Computed values

Compound  Space group  System  Functional  Remark  Result  experimental value
Te2Se  P63mc  -  r²SCAN with independent particles and HSE06's gap, at long wavelengths  -  IPA birefringence Δn(0) in the static limit 0.129; static refractive index in the independent-particle approximation 6.16  -
ScIn3S6  R3  -  r2SCAN  -  ω_max 360 cm-1; highest longitudinal-optic mode frequency at the Brillouin zone centre 360 cm-1; mean phonon frequency 194 cm-1; first-moment Debye temperature 373 K; widest gap in the phonon density of states 0 cm-1; zero-point energy (ZPE) 36.1 meV/atom  -
BIBO (BiB3O6)  -  -  r2SCAN  -  distance to the convex hull 12 meV/atom; cohesive energy (E_coh) 6.09 eV per atom; density 4.93 g/cm^3; formation energy E_f calculated with spin–orbit coupling (SOC) -2.246 eV per atom  density = 4.8969 g/cm³ (single crystal)
intermetallic Sc5Ni2Cu  I4/mcm, #140  -  r2SCAN  -  average partial charge on scandium by Bader partitioning 1.31 e; average partial charge on nickel by Bader partitioning -2.13 e; average partial charge on copper by Bader partitioning -2.18 e  -
radium indium oxide Ra2In2O5  Ima2, #46  -  r2SCAN  -  average electron effective mass 0.23 m_e  -
SrGa2Si2O8  P21/c  at 300 K  r2SCAN  -  frequency below which phonons contribute 50% of κ_L 45 cm-1; frequency below which phonons contribute 90% of κ_L 130 cm-1  -
Ti4C3O  R-3m, #166  -  r2SCAN  -  enthalpy of formation -1.47 eV per atom  -
barium cadmium oxide Ba2CdO3  P-3m1, #164  -  PBEsol  without LO-TO splitting  highest-frequency Γ mode without LO–TO splitting 406 cm-1  -
CuZn3O(PO4)2  C2/m, #12  -  r2SCAN  elastically unstable  46 component of the elastic stiffness tensor in Voigt notation -40.3 GPa  -
W2SSeTe2  P3m1, #156  P replacing Se, 1/4 substitution  r²SCAN+rVV10  -  a-axis length 3.390 Å; c 13.41 Å; ⟨d⟩ from the doped site to its 3 NNs 2.391 Å; relative change in mean atomic volume -0.818 %  -
lutetium zinc nitride LuZn3N3  P63/mmc, #194  -  r2SCAN  -  phonon thermal conductivity κ_ph in the direction where it is highest, from the Boltzmann equation with r2SCAN at 300 K 7.53 W/m·K  -
V3Sn(110) [Pm-3n]/AlSb(110) [F-43m]  -  -  r²SCAN+rVV10  -  shortest distance across the interface 2.46 Å; interface dipole potential -0.48 eV  -